Formula & Symmetry & Theory & Formation energy from the elements [eV/atom] \\
\hline
monoclinic indium cobalt sulfide InCo5S8 & C2/m & GGA-PBEsol & -0.5 \\